Computed values

GeSi (C2/m) was studied in r2SCAN shifted to the HSE06 gap, where its long-wavelength refractive index equals 3.55, its electronic dielectric constant equals 12.6, its 589 nm refractive index equals 4.43, its long-wavelength Δn equals 0.173, its 589 nm birefringence equals 0.772 and its threshold energy for direct absorption of 1 per micrometer equals 1.86 eV.
sodium neptunium bromide (Na2NpBr6) (P42/mnm) was studied in r2SCAN+rVV10 shifted to the HSE06 gap, where its long-wavelength refractive index equals 1.79, its electronic dielectric constant equals 3.21, its 589 nm refractive index equals 1.84, its long-wavelength Δn equals 0.030, its 589 nm birefringence equals 0.037 and its Abbe number (νd) equals 20.
C22H12S4 (C2/c) was studied in r2SCAN+rVV10 shifted to the HSE06 gap, where its long-wavelength refractive index equals 2.24, its electronic dielectric constant equals 5.02, its 589 nm refractive index equals 3.13, its long-wavelength Δn equals 1.033, its 589 nm birefringence equals 2.736 and its threshold energy for direct absorption of 1 per micrometer equals 2.18 eV.
Within r2SCAN shifted to the HSE06 gap, Rb2NaIrH6 (Fm-3m) is found to have a long-wavelength refractive index of 1.84, an electronic dielectric constant of 3.40, a 589 nm refractive index of 1.89, an Abbe number (νd) of 25, a threshold energy for direct absorption of 1 per micrometer of 4.66 eV and a theoretical E_onset − Eg of 1.09 eV.
Within r2SCAN shifted to the HSE06 gap, RbNa2BN2 (I4/mmm) is found to have a long-wavelength refractive index of 1.78, an electronic dielectric constant of 3.18, a 589 nm refractive index of 1.82, a long-wavelength Δn of 0.178, a 589 nm birefringence of 0.194 and an Abbe number (νd) of 28.
Within r2SCAN+U shifted to the HSE06 gap, magnesium manganese fluoride (Mg2MnF6) (P-31m) is found to have a long-wavelength refractive index of 1.42, an electronic dielectric constant of 2.02, a 589 nm refractive index of 1.43, a long-wavelength Δn of 0.011, a 589 nm birefringence of 0.011 and an Abbe number (νd) of 100.
AgC4NH3I (P-1) was studied in r2SCAN+rVV10 shifted to the HSE06 gap, where its long-wavelength refractive index equals 2.02, its electronic dielectric constant equals 4.08, its 589 nm refractive index equals 2.11, its long-wavelength Δn equals 0.275, its 589 nm birefringence equals 0.307 and its Abbe number (νd) equals 13.
Within r2SCAN+rVV10 shifted to the HSE06 gap, TlAuI3 (C2/m) is found to have a long-wavelength refractive index of 3.13, an electronic dielectric constant of 9.77, a 589 nm refractive index of 2.15, a long-wavelength Δn of 1.143, a 589 nm birefringence of 0.498 and a threshold energy for direct absorption of 1 per micrometer of 1.00 eV.